Calculated properties

## NaAgHgCl5 (space group Cc)
r2SCAN+rVV10 results
conventional cell volume (Z = 4): 806.7 Å³
volume per atom: 25.21 Å³

## rhombohedral Nb2AuC (space group R-3m)
r2SCAN results
conventional cell volume (hexagonal axes, Z = 3): 180.4 Å³

## trigonal TiNbP2 (space group P-3m1)
r2SCAN results
conventional cell volume (4 atoms): 63.69 Å³

## triclinic Ge4Se3S (space group P-1)
r2SCAN+D4 results
conventional cell volume: 372.8 Å³
number of formula units Z: 2
volume per atom: 23.30 Å³